PBEsol run on Mg2CaSb2 in P-3m1, at 3 gigapascals finished: change in volume = -6.035 %